Simulation summary

trigonal HgFe2Br6Cl2 in P-3 | r2SCAN+U+rVV10 | volume of the unit cell 357.3 Å³ | number of atoms in the cell 11